formula; symmetry; method; remark; total magnetization per formula unit [μ_B]
NiRhF6; R-3; WC; -; 2.73
Na₂Co₃PdO₆; #12; r2SCAN; another spin order may be lower; 3.0